Simulation summary

Mn2W3N5 (space group P-6m2) / r²SCAN / unit-cell volume (Z = 1): 101.6 Å³ / volume per atom: 10.16 Å³
wurtzite GaAs / PET-MAD-S 1.6+D3(BJ) (machine-learned potential) / conventional cell volume: 89.86 Å³ / number of atoms in the cell: 4
ordered Si0.875Ge0.125 (space group Cm) / PBEsol / cell volume V (16 atoms): 325.3 Å³ / volume per atom: 20.33 Å³
KYbSiS4 (space group P2_1) / LAK / cell volume V: 346.8 Å³ / number of atoms in the cell: 14
Ti3ON3 (space group I-43m) / r²SCAN / volume of the conventional unit cell (56 atoms): 596.4 Å³
K2AgFeI6 (space group P21/c) / r2SCAN+rVV10 / unit cell volume: 703.6 Å³ / number of formula units Z: 2
CuFe3O6 (space group R-3) / r²SCAN / conventional cell volume (hexagonal axes): 588.0 Å³ / number of formula units Z: 6
VSiC2 (space group P6_3mc) / PBEsol / volume of the conventional unit cell (Z = 2): 86.85 Å³
HfV2C2 (space group R-3m) / PET-OMAD-S (machine-learned potential) / volume of the unit cell (hexagonal axes, 15 atoms): 169.6 Å³
YPd5S (space group P4/mmm) / MACE-MPA-0 (machine-learned potential) / unit cell volume: 118.7 Å³ / number of atoms in the cell: 7
YGa3Al2 (space group P-3m1) / PBEsol / volume of the unit cell (Z = 1): 109.1 Å³
HgZnSeSO8 (space group Pm) / PBEsol / conventional cell volume: 150.1 Å³ / number of formula units Z: 1 / volume per atom: 12.50 Å³